Calculated properties

DFT (r2SCAN) gives EuSc2O4 [Fd-3m, No. 227] an electric field gradient (EFG) Vzz at europium nuclei of 0.00 ×10²¹ V/m², an electric field gradient (EFG) Vzz at scandium nuclei of -4.03 ×10²¹ V/m², a scandium electric field gradient (EFG) asymmetry parameter of 0.00, a Sc NQCC (absolute value) of 21.5 MHz, a max. NQR freq. (Sc) of 4.60 MHz and an electric field gradient (EFG) Vzz at oxygen nuclei of -2.49 ×10²¹ V/m².
r2SCAN+rVV10 gives MnSbSe3 [Pnma, No. 62] an electric field gradient (EFG) Vzz at manganese nuclei of 1.04 ×10²¹ V/m², a manganese electric field gradient (EFG) asymmetry parameter of 0.75, a Mn NQCC (absolute value) of 8.27 MHz, a max. NQR freq. (Mn) of 2.28 MHz, an electric field gradient (EFG) Vzz at antimony nuclei of -14.8 ×10²¹ V/m² and an antimony electric field gradient (EFG) asymmetry parameter of 0.20.